{"compound": "LiBa₂IO₆", "space_group": "Fm3̄m, No. 225", "method": "r2SCAN meta-GGA", "highest pure quadrupole resonance frequency of oxygen [MHz]": 2.58}
{"compound": "barium cobalt protactinium oxide (Ba₂CoPaO₆)", "space_group": "Fm3̄m, No. 225", "method": "r2SCAN+U", "highest pure quadrupole resonance frequency of oxygen [MHz]": 0.946}
{"compound": "actinium manganese gallium oxide (AcMn₃Ga₄O₁₂)", "space_group": "Im3̄, No. 204", "method": "r2SCAN+U", "highest pure quadrupole resonance frequency of oxygen [MHz]": 1.30}
{"compound": "lithium yttrium platinum germanide (LiYPtGe₂)", "space_group": "I4̄m2, No. 119", "method": "r2SCAN meta-GGA", "highest pure quadrupole resonance frequency of germanium [MHz]": 3.06}
{"compound": "rubidium bismuth protactinium oxide (Rb₂BiPaO₆)", "space_group": "Fm3̄m, No. 225", "method": "r2SCAN meta-GGA", "highest pure quadrupole resonance frequency of oxygen [MHz]": 1.88}
{"compound": "KBa₄B₃N₆", "space_group": "Im3̄m, No. 229", "method": "r2SCAN meta-GGA", "highest pure quadrupole resonance frequency of nitrogen [MHz]": 0.478}